Computed values

Sr2ZnBN3 (P4/mmm) / BEEF-vdW / unit cell volume 115.3 Å³ / number of formula units Z 1